Simulation summary

Q: What does LDA give for Au3Sn (No. 59)?
A: The mean density of states in a window of roughly ±0.2 eV centred on EF is 0.254 states/eV per atom.

Task: estimate the r2SCAN result for Ti6Mn5Rh (No. 71).
Answer: intraband plasma frequency 4.13 eV, rms electron group velocity at EF 3.77 ×10⁵ m/s, ρ0λ product 12.2 ×10⁻¹⁶ Ω m², smallest intraband plasma frequency 3.90 eV, maximum plasma energy ħω_p 4.48 eV and figure of merit ρλ along the optimal transport axis 10.4 ×10⁻¹⁶ Ω m²

Q: What does a dielectric-dependent hybrid+SOC give for a Sr0.5Pb0.5HfO3/Ca0.5Pb0.5ZrO3 heterostructure (substrate: KTaO3(001)) (remark: this method failed a lab check: barrier for electrons)?
A: The CBO (second layer − the first layer) is 0.795 eV.

Task: estimate the r2SCAN+rVV10 result for AgGa2AsSe2 (No. 119).
Answer: G-modulus 23 GPa and Young's modulus E 62 GPa

Q: What does r2SCAN+rVV10 shifted to the HSE06 gap give for Cs2TcICl5 (No. 107)?
A: The calculated absorption threshold measured from the band-gap energy is 0.12 eV, the photon energy at which the direct absorption coefficient reaches 10 μm⁻¹ is 2.82 eV, the 589 nm absorption coefficient due to k-conserving transitions is 0.00 per μm and the photovoltaic efficiency limit of a 0.5 μm film from direct optical transitions is 7.8 %.

Task: estimate the HSE06 result for F on Se's site in MgZn3Se4 (I-42m).
Answer: (+1/-1) level relative to the valence band maximum 2.29 eV and (+1/-1) level's depth below the conduction band minimum 0.39 eV

Q: What does r2SCAN give for CoRuRh2 (No. 123)?
A: The Co–Rh nearest-neighbor distance is 2.61 Å and the Ru–Rh nearest-neighbor distance is 2.67 Å.

Q: What does r2SCAN give for Ni7IrPt4 (No. 164)?
A: The density of states at the Fermi energy including spin-orbit interaction is 0.78 per eV per atom and the cohesive energy with SOC is 4.94 eV/atom.

Task: estimate the r2SCAN+U result for PbMn2SnO8 (No. 65).
Answer: hole eff. mass (b direction) 1.8 mₑ, hole mass parallel to the c-axis 2.0 mₑ and effective mass of holes in the a direction 2.0 mₑ

Task: estimate the r2SCAN result for LaPt2Cu (No. 166).
Answer: electric field gradient Vzz at La -11.8 ×10²¹ V/m², (Vxx − Vyy)/Vzz at the La site 0.00, absolute value of eQV_zz/h at the lanthanum nucleus 58.8 MHz, highest-frequency La NQR line 12.6 MHz, electric field gradient Vzz at Cu 4.74 ×10²¹ V/m² and (Vxx − Vyy)/Vzz at the Cu site 0.00

Q: What does r2SCAN+SOC give for n-type carriers in Se (No. 20)?
A: The highest power factor normalised by the relaxation time at 300 K is 20 ×10¹⁰ W/(m K² s), the highest power factor normalised by the relaxation time at 600 K is 55 ×10¹⁰ W/(m K² s) and the highest power factor normalised by the relaxation time at 900 K is 88 ×10¹⁰ W/(m K² s).

Task: estimate the r2SCAN result for Ca2ReC2 (No. 62).
Answer: ρ(300 K) for 8 nm × 8 nm wire from r2SCAN 21.7 μΩ·cm